## hexagonal NbReS4 (P-6m2)
rev-vdW-DF2 results
volume of the unit cell: 109.9 Å³
number of atoms in the cell: 6